DFT results

We ran HSE06 + spin-orbit coupling on holes in OsSbTe (space group P21/c) and found that its 900 K Seebeck coefficient when doped to 1e+18 carriers per cubic centimeter is 745 μV/K, its 900 K Seebeck coefficient when doped to 1e+19 carriers per cubic centimeter is 557 μV/K, its 900 K Seebeck coefficient when doped to 1e+20 carriers per cubic centimeter is 361 μV/K and its 900 K Seebeck coefficient when doped to 1e+21 carriers per cubic centimeter is 172 μV/K.
When Cs2SeTe2Ti (space group P-1, triclinic) is calculated with r2SCAN+rVV10, the m_h* at 11° from [11−1] is 1.8 m_0, the m_h* at 12° from [011] is 3.4 m_0 and the m* of holes at 27° from the normal to (100) is 4.8 m_0.
When O_P in AlGa3P4 (space group P-43m, cubic) (in the growth that favours it most) is calculated with r2SCAN with HSE06 band edges, the formation energy (charge +1, Fermi level at VBM) is 2.24 eV, the formation energy (charge 0, Fermi level at VBM) is 3.49 eV and the formation energy (charge -1, Fermi level at VBM) is 5.14 eV.
We ran an estimate of Ce³⁺'s light (r2SCAN+U ΔSCF and a learned potential's force constants, scaled to measurement) on Al3BaLiN4 (space group I41/a, tetragonal) and found that its estimated Ce³⁺ 5d–4f photoluminescence (PL) energy is 2.18 eV.